Calculated properties

1. CeCu2Si2 (space group No. 139): rev-vdW-DF2 density of states within about 0.2 eV of the Fermi energy 1.647 states/eV per atom
2. Br5LiPuRb (space group No. 15): r²SCAN+U formation energy relative to the convex hull 30 meV per atom, D_calc 4.12 g/cm³
3. cubic cobalt monoxide (space group No. 225): PBE+D3 (remark: D3 may have made this false; in its own antiferromagnetic order) net spin moment 0.00 μB/atom
4. hexagonal Na3As(10-10)/cubic HfO2(110) interface: r²SCAN+rVV10 separation work 0.85 J/m2, shortest nearest-neighbor distance across the interface 2.19 Å, dipole-induced potential shift at the interface -0.55 eV
5. MnO48W7Y16 (space group No. 1): r2SCAN meta-GGA (remark: the magnetic order is undecided) maximum magnetic moment on an individual atom 1.80 μB, saturation magnetic polarisation Js 0.01 T, E(lowest non-FM order) − E(FM) 0.0 meV per magnetic atom
6. orthorhombic ThSe2(101)/hexagonal MoSe2(0001) junction, fit 2: r²SCAN+rVV10 with HSE06 band edges band offset VBM(ThSe2) − VBM(MoSe2) -0.873 eV, band offset CBM(ThSe2) − CBM(MoSe2) -1.22 eV
7. BaMg2Bi2 (space group I4/mmm), (101) surface, ending in half a plane of Ba over Mg, from the bulk band edges: r²SCAN+rVV10 surface IP 2.65 eV
8. Co4CuGaSe8 (space group No. 216): r2SCAN meta-GGA highest phonon frequency ω_max 307 1/cm, DOS-weighted average phonon frequency ωav 195 1/cm, Debye temperature from the first moment of the phonon density of states 374 K, largest gap in the phonon spectrum 7 1/cm, ZPE 36.3 meV per atom, gravimetric heat capacity at constant volume (298 K) 0.322 J/(g K)
9. Ag3F8Pd (space group No. 166): r2SCAN meta-GGA occupation n_4d per Ag atom 9.6, occupied Ag 4d band center relative to the Fermi level -1.81 eV, occupation n_4d per Pd atom 7.7, occupied Pd 4d band center relative to the Fermi level -4.48 eV, occupation n_2p per F atom 5.6, occupied F 2p band center relative to the Fermi level -4.37 eV
10. amorphous Sb24Ge8S68: r²SCAN+rVV10 (remark: a learned potential made the glass) electronic dielectric constant 6.93, static relative permittivity 14.6
11. RbNa2As (space group Pmmn): r²SCAN+rVV10 shifted to the HSE06 gap long-wavelength index of refraction 2.65, electronic part of the relative permittivity (εel) 7.01, index of refraction at 589 nm 2.92, optical birefringence (λ → ∞) 0.156, birefringence Δn at 589 nm 0.288, photon energy hν at the 1 per micron onset of direct absorption 0.82 eV
12. ZnPb4Se5 (space group R-3m): r2SCAN meta-GGA enthalpy of formation -0.61 eV atom⁻¹
13. CuAlTeSe (space group Cc), interstitial H: HSE06 hybrid DFT trap level Et − Ev (+/-) 0.68 eV, trap depth Ec − Et (+/-) 1.48 eV
14. Co5Nb (space group No. 65): r2SCAN meta-GGA density of states at the Fermi level 0.60 per eV per atom
15. europium hydride bromide (space group No. 129): r2SCAN meta-GGA Eu atomic magnetic moment μ(Eu) 6.73 μB
16. ScCr3As3 (space group P4/nmm): r²SCAN+rVV10 (remark: the magnetic order is undecided) maximum magnetic moment on an individual atom 3.33 μB, saturation magnetic polarisation Js 0.00 T, absolute spin polarisation at the Fermi level 0.00 %, E(lowest non-FM order) − E(FM) -123 meV per magnetic atom
17. La3Pd8Zn3 (space group No. 12): r2SCAN meta-GGA unscreened free-carrier plasma energy ħω_p 3.48 eV, smallest principal Drude plasma energy ħω_p 3.16 eV, energy of the lowest-lying plasmon 9.31 eV, Q_LSP (−ε′/ε″) at 633 nm 0.01, solar absorptance αs (opaque) 43 %, visible light transmittance of a 10 nm film 28 %
18. ordered AlP0.5Sb0.5 (space group No. 26), +1% biaxial strain in (001), no Poisson relaxation: r2SCAN meta-GGA strain energy 2.639 meV per atom, half-trace of the in-plane stress tensor (compression negative) 1.681 GPa
19. GaNi6Zn5 (space group No. 10): r2SCAN meta-GGA unscreened free-carrier plasma energy ħω_p 6.25 eV, smallest principal Drude plasma energy ħω_p 5.21 eV, energy of the lowest-lying plasmon 14.98 eV, Q_LSP (−ε′/ε″) at 633 nm 0.62, solar absorptance αs (opaque) 37 %, visible light transmittance of a 10 nm film 37 %
20. ZrHf2O (space group Cmmm): GGA-PBEsol density of states within about 0.4 eV of the Fermi energy 0.482 states/eV per atom, maximum phonon frequency at Γ (simulation cell) 524.4 1/cm
21. LaMnN3 (space group P-1): r2SCAN meta-GGA net spin moment 0.00 μB/atom
22. LiBa2Si3 (space group Fddd): r2SCAN meta-GGA hydrostatic pressure coefficient of the energy gap -10.3 meV/GPa, computed change in band gap per unit volumetric strain 0.43 eV, computed volume deformation potential of the minimum direct band gap 0.28 eV, bulk modulus (K) 41.9 GPa
23. Pb(110)/single-layer TiS3: r²SCAN+rVV10 energy per unit area to separate the interface into unrelaxed slabs 0.504 J/m2, vertical distance between the monolayer and the surface 2.92 Å, work function Φ of the contact 3.79 eV, change in E_vac after adding the 2D layer 1.13 eV
24. GaMnY (space group No. 62): r2SCAN meta-GGA occupation n_4p per Ga atom 2.9, occupied Ga 4p band center relative to the Fermi level -2.00 eV